cubic ReV [Pm-3m, #221] by r2SCAN meta-GGA => imaginary part of the dielectric constant due to interband transitions at 3 eV 23, imaginary part of the dielectric constant due to interband transitions at 5 eV 16
cubic LiI(100)/cubic RuSi(100) heterojunction by r2SCAN+rVV10 with HSE06 band edges => valence-band offset (LiI minus RuSi) -1.62 eV, conduction-band offset (LiI minus RuSi) 2.65 eV
tetragonal Nb4Ni4P4Ta [I4/m, #87] by r2SCAN meta-GGA => C_abs/V of a small sphere in water (400–700 nm) 12 μm²/μm³, C_abs/V of a small sphere in water (700–1350 nm) 4.3 μm²/μm³
rhombohedral IrO6Y3 [R-3, #148], Hf_Y defect, optimal growth conditions for forming the defect by r2SCAN with HSE06 band edges (remark: further charges may be stable) => formation energy (EF = Eg/2) 2.00 eV
orthorhombic ErPPd [Pnma, #62] by r2SCAN meta-GGA => solar absorptance αs (opaque) 56 %, T_vis of a 10 nm film 24 %, hyperbolic bandwidth 0.00 eV, mean imaginary part of the interband dielectric function from 800 to 2500 nm 9.9
Ba4CaSe5 [R-3m] by optB88-vdW (remark: without LO-TO splitting) => highest-frequency Γ mode without LO–TO splitting 213 cm-1
pseudowollastonite-type BaGeO3 [C2/c, #15], O_i defect by r2SCAN with HSE06 band edges => number of unpaired electrons in the +1 charge state 1, number of unpaired electrons in the 0 charge state 0.00, number of unpaired electrons in the -2 charge state 0.00
monoclinic Ca3Mo2O7 [Cc, #9] by r2SCAN+U => cell volume per atom 12.7 Å³/atom
2H-NbTe2 by r2SCAN meta-GGA => paramagnetic Curie temperature θp 387 K
α-Al(100) on a h-YInO3(10-10) substrate by r2SCAN+rVV10 with HSE06 band edges (remark: this method failed a lab check: a barrier's change between two metals on one substrate) => n-SBH -0.00641 eV, p-SBH 3.58 eV
orthorhombic AlPt2RhSn2Y3 [Amm2, #38] by r2SCAN meta-GGA => yttrium 4d density of states at the Fermi energy per eV per yttrium atom 0.55, rhodium 4d density of states at the Fermi energy per eV per rhodium atom 0.36, platinum 5d density of states at the Fermi energy per eV per platinum atom 0.16, aluminum 3p density of states at the Fermi energy per eV per aluminum atom 0.43, tin 5s density of states at the Fermi energy per eV per tin atom 0.015, tin 5p density of states at the Fermi energy per eV per tin atom 0.41
hexagonal FLaTe [P6_3/mmc, #194], temperature: 600 K by r2SCAN meta-GGA => lattice thermal conductivity κL in the a direction 2.0 W/(m·K), phonon thermal conductivity along b 2.0 W/(m·K), κph ∥ c 2.4 W/(m·K)
orthorhombic Co5MoTi6 [Immm, #71] by r2SCAN meta-GGA => maximum atomic magnetic moment μ_max 1.35 μB, magnetisation μ0M 0.22 T, magnitude of the spin polarization at the Fermi level 60 %, magnetic energy difference ΔE = E_other − EFM (lowest-energy other order) 47 meV per magnetic atom
rhombohedral Br6Cu2Tc [R-3, #148] by r2SCAN+rVV10 => average electron effective mass 2.80 m0
CrAg8 [I4/mmm] by r2SCAN meta-GGA => density of states within about 0.2 eV of the Fermi energy 0.271 states/eV per atom, DOS spin polarization near EF -11.50 %, largest local magnetic moment (spin contribution) 4.126 μB
monoclinic Cs2NdSe4Sm [P2/m, #10] by HSE06 hybrid DFT (remark: 4f levels left out) => calculated E_gap 2.55 eV
orthorhombic Ge2In2La5 [Cmce, #64] by r2SCAN meta-GGA => principal component of the electric field gradient at the indium site 10.8 ×10²¹ V/m², η of the EFG at In 0.33, magnitude of e²qQ/h at the In site 201 MHz, highest nuclear quadrupole resonance frequency of indium 33.2 MHz, principal component of the electric field gradient at the germanium site 9.03 ×10²¹ V/m², η of the EFG at Ge 0.10
monoclinic F8GePb2 [C2/m, #12] by r2SCAN meta-GGA => effective mass of electrons along the crystallographic b axis 0.44 m0, me* (3° from c*) 1.3 m0, effective electron mass at 3° to the a direction 2.8 m0
SrIn2SnO6 [R-3] by r2SCAN meta-GGA => slope of Eg versus pressure 37.6 meV/GPa, calculated band gap volume deformation potential -3.35 eV, calculated volume deformation potential of the minimum direct band gap -3.29 eV, incompressibility K 89.0 GPa
orthorhombic AgCl5MgRb2 [Cmc2_1, #36] by HSE06 hybrid DFT => calculated direct gap Eg^dir 4.40 eV, calculated energy gap including spin-orbit interaction 4.34 eV
monoclinic CdMgTe2 [Pm, #6] by r2SCAN meta-GGA => refractive index n for polarisation along θ = 80° from z, φ = 0° from x 2.360, refractive index n for polarisation along θ = 10° from z, φ = 180° from x 2.433, refractive index for polarisation parallel to the b-axis 2.506
monoclinic Pd3Se2 [C2/c, #15] by r2SCAN meta-GGA (remark: elastically unstable) => theoretical density 9.05 g/cm³
Ca2LaSbO6 [P21/c], electrons by HSE06 + spin-orbit coupling => peak thermoelectric power factor per relaxation time at 300 K 11 ×10¹⁰ W/(m K² s), peak thermoelectric power factor per relaxation time at 600 K 33 ×10¹⁰ W/(m K² s), peak thermoelectric power factor per relaxation time at 900 K 53 ×10¹⁰ W/(m K² s)
tetragonal Fe4MnTi5 [P4/mmm, #123] by r2SCAN meta-GGA => resistivity × MFP, worst axis 26.7 ×10⁻¹⁶ Ω m², current spin polarization -3 %
tetragonal PbSe2 [I4/mcm, #140] by DFT (PBEsol) => elastic tensor component C44 27.99 GPa, Poisson's ratio (Hill) 0.327, polycrystalline longitudinal sound velocity 3.260 km s⁻¹, transverse wave speed cT in a polycrystalline solid 1.654 km s⁻¹, Debye characteristic temperature from elastic data 186.1 K
monoclinic C2H10Ce2F10N2 [C2/c, #15], p-type conduction by r2SCAN + spin-orbit coupling (remark: The holes are so heavy that they may hop rather than move in bands, which the calculation assumes) => Seebeck coefficient α for a doping density of 1e+18/cm³ at 600 K 838 uV/K, Seebeck coefficient α for a doping density of 1e+19/cm³ at 600 K 640 uV/K, Seebeck coefficient α for a doping density of 1e+20/cm³ at 600 K 442 uV/K, Seebeck coefficient α for a doping density of 1e+21/cm³ at 600 K 245 uV/K
orthorhombic GaIrRhSc [Pmmm, #47] by r2SCAN meta-GGA (remark: metallic, and in good metals electrons carry most of the heat) => B/G ratio 2.49, longitudinal sound velocity vL 5.10 km s⁻¹, sound velocity vT (shear mode) 2.61 km s⁻¹, average sound velocity 2.92 km s⁻¹, Debye characteristic temperature 353 K, κ_min 0.95 W/(m·K)
rhombohedral Cd3InSbTe3 [R3m, #160], (11-20) surface plane by r2SCAN+rVV10 => surface energy 0.39 J m⁻²
hexagonal Al5CuTb18 [P-62m, #189] by r2SCAN meta-GGA (remark: 4f moments left out; the magnetic order is undecided) => maximum atomic magnetic moment μ_max 0.05 μB, magnetisation μ0M 0.01 T, magnitude of the spin polarization at the Fermi level 3 %, magnetic energy difference ΔE = E_other − EFM (lowest-energy other order) 1.6 meV per magnetic atom
η-Nb3Ni2Si by r2SCAN meta-GGA => superconducting energy gap 0.57 meV, relative spread of SC gap values 37 %, London penetration depth λL 160 nm, SC coherence length (ξ) 30 nm, electronic specific heat coefficient γ including electron-phonon enhancement 19 mJ/(K² mol of formula units), Fermi-level density of states g(EF) summed over spin 0.78 per eV per atom
rhombohedral AsGa3InSb3 [R3m, #160], ε_biax = -4.5% in the (0001) plane by r2SCAN+D3(BJ)+SOC => density of states within about 0.2 eV of the Fermi energy 0.050 states/eV per atom
Cd(0001)–Sr-terminated SrHfO3(101) (orthorhombic perovskite type) interface by r2SCAN+rVV10 with HSE06 band edges => n-SBH 2.75 eV